Q: What does r2SCAN+rVV10 give for rhombohedral Ir1 O6 Sr4 [R-3c]?
A: The volume of the conventional unit cell (hexagonal axes) is 964.9 Å³ and the number of atoms in the cell is 66.